{"compound": "La3CuGeS7", "space_group": "P63, No. 173", "system": "nitrogen-for-sulfur substitution (NS), Wyckoff 6c, x = 0.11, y = 0.59, z = 0.73", "method": "r²SCAN with HSE06 band edges", "remark": "further charges may be stable", "FWHM at 300 K of the luminescence from electron capture by a centre of charge 0 [eV]": 0.33}
{"compound": "double perovskite Sr2ScTaO6", "space_group": "P21/c, No. 14", "system": "magnesium-for-scandium substitution (MgSc)", "method": "r²SCAN with HSE06 band edges", "remark": "further charges may be stable", "FWHM at 300 K of the luminescence from electron capture by a centre of charge 0 [eV]": 0.69}
{"compound": "defect chalcopyrite zinc selenogallate", "space_group": "I-4, No. 82", "system": "zinc-on-gallium antisite defect (ZnGa), Wyckoff 2b, (x, y, z) = (0, 0, 0.5)", "method": "r²SCAN with HSE06 band edges", "remark": "further charges may be stable", "FWHM at 300 K of the luminescence from electron capture by a centre of charge 0 [eV]": 0.33}
{"compound": "Zn4P6N12S", "space_group": "I-43m", "system": "Mn on Zn's site", "method": "r²SCAN with HSE06 band edges", "FWHM at 300 K of the luminescence from electron capture by a centre of charge +1 [eV]": 0.51}